With r²SCAN+rVV10, we obtain for SiO₂ (001) [P4₁2₁2] on rhombohedral RbLaO₂ (101̄4) an interface separation energy of 1.85 J/m2, a shortest interatomic distance across the interface of 1.57 Å and an interfacial dipole energy of 3.60 eV.
With r²SCAN+rVV10, we obtain for marcasite-type CuSe₂ (001) on cuprite Cu₂O (111), fit 2 (remark: this method failed a lab check: work of separation) an interface separation energy of 1.08 J/m2.